Calculated properties

Task: estimate the PET-OMAD-S (machine-learned potential) result for In5AgCu3 (No. 119).
Answer: cell volume V 355.6 Å³ and number of atoms in the cell 18

Task: estimate the r²SCAN result for SbP4O12 (No. 4).
Answer: cell volume V 506.6 Å³ and number of atoms in the cell 34

Task: estimate the r²SCAN result for SnRhCoMg (No. 216).
Answer: cell volume V (16 atoms) 241.9 Å³ and volume per atom 15.12 Å³

Task: estimate the r²SCAN result for Ni8MnMg3 (No. 160).
Answer: cell volume V (hexagonal axes, Z = 3) 454.3 Å³ and volume per atom 12.62 Å³